Simulation summary

r²SCAN+rVV10 run on MgBeC4 (Cmmm) finished: volume of the conventional unit cell (12 atoms) = 134.5 Å³
r²SCAN run on Cd15TcO8Te8 (C2) finished: volume of the conventional unit cell = 1499 Å³, number of atoms in the cell = 64, volume per atom = 23.42 Å³
r²SCAN run on AgNiTe₂ (R-3m, no. 166) finished: volume of the conventional unit cell (hexagonal axes) = 261.7 Å³, number of formula units Z = 3
r²SCAN run on Ba₅Ge₁₃Mg₁₈ (P-62m, no. 189) finished: volume of the conventional unit cell = 839.9 Å³, number of formula units Z = 1
r²SCAN run on Al₂MgMo (I4/mmm, no. 139) finished: volume of the conventional unit cell (8 atoms) = 125.0 Å³
PW91 run on O₂PbSeZr (P4/mmm, no. 123) finished: volume of the conventional unit cell = 96.45 Å³, number of atoms in the cell = 5
LDA run on AgAu₄Ni (P4/mmm, no. 123) finished: volume of the conventional unit cell = 92.49 Å³, number of formula units Z = 1, volume per atom = 15.42 Å³
r²SCAN run on Tm3Al5O12 (Ia-3d) finished: volume of the conventional unit cell = 1683 Å³, number of atoms in the cell = 160, volume per atom = 10.52 Å³
HSE06 run on RhSn (P6₃/mmc, no. 194) finished: volume of the conventional unit cell = 75.23 Å³, number of formula units Z = 2
optB88-vdW run on S₅Sn₃Te (P3m1, no. 156) finished: volume of the conventional unit cell = 227.4 Å³, number of atoms in the cell = 9
BEEF-vdW run on Ta2HfW5 (P-4m2) finished: volume of the conventional unit cell = 137.1 Å³, number of formula units Z = 1, volume per atom = 17.14 Å³
vdW-DF3-opt2 run on pyrophanite (MnTiO3) (R-3) finished: volume of the conventional unit cell (hexagonal axes, Z = 6) = 318.9 Å³, volume per atom = 10.63 Å³
PBEsol+D3(BJ) run on H₆NaOsSc (F-43m, no. 216) finished: volume of the conventional unit cell = 291.6 Å³, number of formula units Z = 4
r²SCAN run on Pt₅Si₃ (C2/m, no. 12) finished: volume of the conventional unit cell = 538.2 Å³, number of atoms in the cell = 32, volume per atom = 16.82 Å³
r²SCAN run on Ni₄P₄Y₃ (Immm, no. 71) finished: volume of the conventional unit cell (Z = 2) = 330.7 Å³, volume per atom = 15.03 Å³
r²SCAN+rVV10 run on PbSSeSn (Pm, no. 6) finished: volume of the conventional unit cell (Z = 2) = 213.1 Å³
SevenNet-l3i5 (machine-learned potential) run on Ag₄In (P-6m2, no. 187) finished: volume of the conventional unit cell = 192.7 Å³, number of atoms in the cell = 10
LAK run on Ba₄Cl₂Ge₃S₉ (P6₃, no. 173) finished: volume of the conventional unit cell = 1055 Å³, number of formula units Z = 2, volume per atom = 29.30 Å³
PET-OMat-S (machine-learned potential) run on ordered GaP₀.₅As₀.₅ (P3m1, no. 156) finished: volume of the conventional unit cell = 267.6 Å³, number of atoms in the cell = 12, volume per atom = 22.30 Å³
r²SCAN run on Mg5Ni3O8 (I4/mmm) finished: volume of the conventional unit cell = 294.7 Å³, number of formula units Z = 2, volume per atom = 9.210 Å³
SevenNet-l3i5 (machine-learned potential) run on K₂NbO₆Ta (R3m, no. 160) finished: volume of the conventional unit cell (hexagonal axes) = 401.8 Å³, number of formula units Z = 3
r²SCAN run on AlCu (P4/nmm, no. 129) finished: volume of the conventional unit cell (Z = 2) = 53.05 Å³
r²SCAN run on AlNi₄Ti₅ (P4/mmm, no. 123) finished: volume of the conventional unit cell = 139.5 Å³, number of atoms in the cell = 10
LDA run on BaSe₄W (I4₁/a, no. 88) finished: volume of the conventional unit cell = 719.8 Å³, number of atoms in the cell = 24
r²SCAN run on MnP₄Si₄ (P1, no. 1) finished: volume of the conventional unit cell = 147.2 Å³, number of formula units Z = 1, volume per atom = 16.36 Å³
r²SCAN+rVV10 run on 2H-vanadium diselenide (P6₃/mmc, no. 194) finished: volume of the conventional unit cell = 123.6 Å³, number of atoms in the cell = 6
PBEsol run on Ta₄W₅ (I4/mmm, no. 139) finished: volume of the conventional unit cell = 295.5 Å³, number of formula units Z = 2
PBE run on MnZn3 (P63/mmc) finished: volume of the conventional unit cell = 112.1 Å³, number of formula units Z = 2, volume per atom = 14.01 Å³
PBEsol run on AgCoGe₂La (I-4m2, no. 119) finished: volume of the conventional unit cell = 184.9 Å³, number of formula units Z = 2
r²SCAN+U run on Ca4FeO5 (R-3m) finished: volume of the conventional unit cell (hexagonal axes) = 777.0 Å³, number of atoms in the cell = 60, volume per atom = 12.95 Å³
r²SCAN run on In₄La₃Zn₄ (Immm, no. 71) finished: volume of the conventional unit cell (22 atoms) = 534.8 Å³, volume per atom = 24.31 Å³
r²SCAN run on Ni3GaSn2 (P6/mmm) finished: volume of the conventional unit cell (6 atoms) = 96.78 Å³, volume per atom = 16.13 Å³